DFT results

monoclinic Hf2Cs2O5 [No. 12]; DFT (r2SCAN); mean electron effective mass 0.45 electron masses
monoclinic PaTl2RbTe4 [No. 10]; r²SCAN+rVV10; mean electron effective mass 6.40 electron masses
monoclinic C10F4N4S4 [No. 14], on the lattice of C10H4N4S4; DFT-LDA; mean electron effective mass 1.91 electron masses
Li3PaSe4 [P2/c]; DFT (r2SCAN); mean electron effective mass 23.00 electron masses
orthorhombic Ti4SrBa5O14 [No. 38], at 4.5 GPa; DFT (r2SCAN); mean electron effective mass 0.66 electron masses
Na2UGeTe4 [P2/m]; r²SCAN+rVV10; mean electron effective mass 4.80 electron masses
hexagonal AlB5N5As [No. 187]; r²SCAN+rVV10; mean electron effective mass 0.09 electron masses
trigonal Zn2CdS3 [No. 156], +0.8% biaxial strain in the (11-20) plane; DFT (PBEsol); mean electron effective mass 0.15 electron masses
cubic TaAlBa2O6 [No. 225]; DFT (r2SCAN); mean electron effective mass 1.10 electron masses
orthorhombic CdSr2P2 [No. 36]; r²SCAN+rVV10; mean electron effective mass 0.22 electron masses
triclinic Nb2S9 [No. 2]; r²SCAN+rVV10; mean electron effective mass 2.00 electron masses